DFT results

FeGa2Ge2Mo [P-4m2, tetragonal] was studied in DFT-LDA, where its cell volume (6 atoms) equals 91.08 Å³.
Within r2SCAN+rVV10, Ba3O7Sn2 [Cmmm, orthorhombic] is found to have a conventional cell volume of 368.8 Å³, a number of atoms in the cell of 24 and a volume per atom of 15.37 Å³.
Within r²SCAN, AsNaP2S6 [P1, triclinic] is found to have a unit-cell volume (Z = 1) of 241.1 Å³.
ordered Si0.25Ge0.75 [P-4m2, tetragonal] was studied in r²SCAN, where its volume of the unit cell (4 atoms) equals 88.15 Å³.